At the rev-vdW-DF2 level, VMo$_{3}$S$_{7}$Te in No. 156 (remark: another spin order may be lower) shows a magnetic moment of 0.61 μB/formula unit.
At the HSEsol level, InFeO3 in Pm-3m (remark: another spin order may be lower) shows a total magnetic moment of 4.51 μB per formula unit.
At the DFT-r2SCAN level, Ba$_{2}$LaAuO$_{6}$ in No. 12 shows a magnetic moment per formula unit of 0.00 μB.
At the r2SCANh level, MgCdSe2 in P-4m2 shows a net magnetic moment of 0.00 μB per formula unit.
According to r2SCAN+rVV10, Y$_{6}$Al$_{3}$O in No. 36 (remark: the magnetic order is undecided) has a total magnetization of 0.75 μB per formula unit.
At the PBEsol+SOC level, CoNi2Ga in P4/mmm shows a net moment per formula unit of 1.92 μB.
At the r2SCAN+rVV10 level, LiErS$_{2}$ in No. 166 (remark: 4f moments left out) shows a magnetic moment per formula unit of 0.00 μB.
At the DFT-r2SCAN level, PdRuMoO6 in P1 (remark: the magnetic order is undecided) shows a magnetic moment of 0.41 μB per formula unit.